- Ga$_{2}$S$_{3}$ (digallium trisulfide) (No. 109), electrons: r2SCAN+SOC Seebeck coefficient at 300 K (doping 1e+18 per cm³) -546 μV/K, Seebeck coefficient at 300 K (doping 1e+19 per cm³) -350 μV/K, Seebeck coefficient at 300 K (doping 1e+20 per cm³) -166 μV/K, Seebeck coefficient at 300 K (doping 1e+21 per cm³) -51 μV/K
- LiH2C5O4 (P-1): r²SCAN rms displacement at 298 K (C, a) 0.128 Å, rms displacement at 298 K (C, b) 0.121 Å, rms displacement at 298 K (C, c) 0.144 Å, rms displacement at 298 K (O, a) 0.155 Å, rms displacement at 298 K (O, b) 0.140 Å, rms displacement at 298 K (O, c) 0.192 Å
- Li2PtF6 (P42/mnm): r²SCAN formation energy -2.35 eV per atom
- ordered Sn$_{0.25}$Ge$_{0.25}$Si$_{0.5}$ (No. 122): r²SCAN bulk modulus 73 GPa
- ZnInSn (No. 2): r²SCAN quadrupole coupling size (In) 105 MHz, highest NQR line (In) 17.3 MHz, field gradient Vzz (Sn) -1.81 ×10²¹ V/m², field gradient's asymmetry (Sn) 0.38
- Cs$_{2}$CdSiSe$_{4}$ (No. 29): r2SCAN+rVV10 shear modulus 11 GPa, Young's modulus 29 GPa
- TiRh$_{3}$Zn$_{2}$ (No. 65): r²SCAN permittivity at 633 nm (ε1) 6.6, permittivity at 633 nm (ε2) 22
- Au$_{3}$Pd$_{7}$ (No. 12): PET-OMAD-S (machine-learned potential) formation energy -0.06 eV per atom
- Dy$_{3}$InC (No. 221): r²SCAN band centre from the Fermi level (filled shells, C 2p) -1.89 eV
- Hf$_{3}$Rh$_{4}$Al (No. 123): r²SCAN resistivity times mean free path along worst axis 24.8 ×10⁻¹⁶ Ω m²
- Sc$_{2}$YAlO$_{6}$ (No. 148): GGA-PBEsol volume 11.7 Å³ per atom
- NiV$_{3}$O$_{8}$ (No. 1): r2SCAN+U (remark: without scattering by spins) lattice thermal conductivity along a at 300 K by the Boltzmann equation in r2SCAN+U 5.40 W/(m K), lattice thermal conductivity along b at 300 K by the Boltzmann equation in r2SCAN+U 4.41 W/(m K), lattice thermal conductivity along c at 300 K by the Boltzmann equation in r2SCAN+U 4.45 W/(m K), lattice thermal conductivity in its best direction at 300 K by the Boltzmann equation in r2SCAN+U 5.48 W/(m K), mean lattice thermal conductivity with one isotope of each element at 300 K by the Boltzmann equation in r2SCAN+U 4.82 W/(m K)